- CaZnSn (F-43m): r²SCAN volume of the conventional unit cell 295.6 Å³, number of atoms in the cell 12